First-principles data

compound & space group & theory & result \\
\hline
Cs3Mg2CoH9 & C2/m, #12 & r2SCAN & unit cell volume 474.0 Å³; number of formula units Z 2 \\
Ti3Ru4Si & R-3m, #166 & r2SCAN & unit cell volume (hexagonal axes) 332.6 Å³; number of formula units Z 3 \\
Ag2GaCrO4 & P-3m1, #164 & r²SCAN+U & unit cell volume 95.84 Å³; number of atoms in the cell 8 \\
V2O4(SO4) & Pnma, #62 & r²SCAN+rVV10 & unit cell volume (44 atoms) 583.0 Å³ \\